DFT results

## delafossite silver chromite in R3̄m, T = 600 K
r²SCAN+U results
median mean free path of heat-carrying phonons: 22 nm
median group velocity v_g of the heat carriers: 4.4 km s⁻¹
median lifetime of the phonons responsible for heat conduction: 4.5 ps

## rhombohedral Ca₂Pd₆Pt₃Sr in R3̄m
r²SCAN results
magnitude of e²qQ/h at the Ca site: 0.585 MHz
maximum calcium nuclear quadrupole resonance (NQR) frequency: 0.125 MHz
electric field gradient V_zz at Pd: -6.43 ×10²¹ V/m²
magnitude of e²qQ/h at the Pd site: 103 MHz
maximum palladium nuclear quadrupole resonance (NQR) frequency: 30.3 MHz

## monoclinic Ba₂GeO₄ (barium orthogermanate) in P2₁/c
r²SCAN results
energy above the hull (EAH): 56 meV atom⁻¹
atomisation energy per atom: 5.42 eV atom⁻¹
theoretical density: 4.95 g/cm3
experimental value: Ba2GeO4 (orthorhombic, Pnma): density = 5.71 g/cm³

## CoGaGe2 in I4/mmm
r²SCAN results
E_f: 0.16 eV atom⁻¹

## K2Li2PaTe4 in C2/m
r²SCAN+rVV10 results
energy above the hull (EAH): 0.0 meV atom⁻¹
atomisation energy per atom: 3.69 eV atom⁻¹
theoretical density: 4.79 g/cm3
spin-orbit-corrected formation energy per atom: -1.240 eV atom⁻¹

## PtCoO₂(011̄2) (R3̄m) grown on NaHF₂(011̄2) (R3̄m)
r²SCAN+rVV10 results
d_min (film–substrate): 1.97 Å
interfacial dipole: 0.80 eV

## Th3Sb2N2 in C2/m
HSE results
theoretical E_g: 0.12 eV

## C4H12CaO10 in P-1, N on O's site, site 2i at 0.18 0.52 0.41, in equilibrium with the phases into which the crystal would decompose
r²SCAN+rVV10 with HSE06 band edges results
remark: further charges may be stable
midgap formation energy: 2.64 eV